{"formula": "HfCs2F6", "sg": "P-3m1", "xc": "r2SCANh", "remark": "the highest polar mode's", "transverse optical phonon frequency at the Γ point [cm-1]": 475}